Ti3Ni2In3 [P-62m] was studied in DFT (r2SCAN), where its conventional cell volume equals 133.8 Å³ and its number of atoms in the cell equals 8.